DFT results

Formula, Space group, Theory, avg. Im ε_inter for λ from 800 to 2500 nm
Y₇Ir₂S₂, No. 44, r2SCAN, 31
Ca3Pd2Cu7, R-3m, r2SCAN, 33
La₄RuCu₃, No. 123, r2SCAN, 36
Ni₃Pt₄Si, No. 139, r2SCAN, 48
SrPtGa₂Si, No. 44, r2SCAN, 22
SrRu₂Ge₂B, No. 123, r2SCAN, 17
PtCu₄, No. 87, r2SCAN, 27
LaPtAs, No. 194, r2SCAN, 16
V3C, Pmmn, r2SCAN, 43
TaNb₁₄Ru, No. 123, r2SCAN, 29
LaAuSi, Immm, r2SCAN, 29
Sc₆As₃TeSe₂, No. 12, r2SCAN, 4.7